Na2Au2TeSe in Amm2 / PBE / unit cell volume: 314.4 Å³ / number of formula units Z: 2
SrY3(BO3)4 in R32 / r2SCAN / unit cell volume (hexagonal axes, Z = 3): 775.8 Å³
NbS2 in C2/m / r2SCAN+D3(BJ) / unit cell volume (Z = 2): 116.0 Å³
KAgCaF6 in R-3 / r2SCAN / unit cell volume (hexagonal axes): 928.8 Å³ / number of formula units Z: 6 / volume per atom: 17.20 Å³
PbHg4SeTe4 in R3m / r2SCAN / unit cell volume (hexagonal axes): 1088 Å³ / number of formula units Z: 3
LuBS3 in C2/m / PET-OMAD-S (machine-learned potential) / unit cell volume (20 atoms): 339.3 Å³
SrLuNi2O5 in Pmma / PBE+U / unit cell volume (Z = 2): 218.5 Å³
Zr3CdAl in Cmcm / r2SCAN / unit cell volume: 438.8 Å³ / number of formula units Z: 4 / volume per atom: 21.94 Å³
CaRh4O8 in R-3m / r2SCAN / unit cell volume (hexagonal axes): 513.2 Å³ / number of atoms in the cell: 39
PbZn3Te4 in P-43m / optB88-vdW / unit cell volume (Z = 1): 276.2 Å³
SrPdSb in P6_3/mmc / PET-OMAD-S (machine-learned potential) / unit cell volume: 159.5 Å³ / number of formula units Z: 2
Ta2W2Nb in I4mm / MACE-MPA-0 (machine-learned potential) / unit cell volume: 173.2 Å³ / number of atoms in the cell: 10
BeMnCl4 in Cmcm / r2SCAN+rVV10 / unit cell volume: 497.8 Å³ / number of formula units Z: 4
Ba2AlNbO6 in Fm-3m / r2SCAN / unit cell volume: 507.2 Å³ / number of formula units Z: 4
Sc5SnSe4 in I4/m / r2SCAN / unit cell volume: 428.8 Å³ / number of formula units Z: 2
KAlSe2 in I4/mcm / optPBE-vdW / unit cell volume: 429.2 Å³ / number of atoms in the cell: 16